r2SCAN meta-GGA run on trigonal Ta2Li2TeSe3 (P3m1) finished: volume = 19.1 Å³ per atom
DFT (PBEsol) run on trigonal barium gallium antimonide BaGaSb (P3m1) finished: volume = 31.1 Å³ per atom
r2SCAN+rVV10 run on BeInCl3 (C2/m) finished: volume = 24.2 Å³ per atom
r2SCAN meta-GGA run on triclinic La-Ni-Cu compound LaNiCu2 (P-1) finished: volume = 17.0 Å³ per atom
r2SCAN meta-GGA run on VTaS4 (P2/c) finished: volume = 18.3 Å³ per atom
r2SCAN+rVV10 run on trigonal Sn3Cl4Br2 (P-3m1) finished: volume = 30.5 Å³ per atom
r2SCAN+rVV10 run on tetragonal calcium lead sulfide Ca3PbS4 (I4/mmm) finished: volume = 23.8 Å³ per atom
r2SCAN meta-GGA run on tetragonal Sc-Ni-Rh compound Sc2NiRh (P4/mmm) finished: volume = 16.1 Å³ per atom